According to r²SCAN, Tl deposited on GaP(001) has an interfacial energy γ of 1.18 J/m^2.

According to r²SCAN, Ag deposited on Cd2SeTe(110) has an interfacial energy γ of 0.679 J/m^2.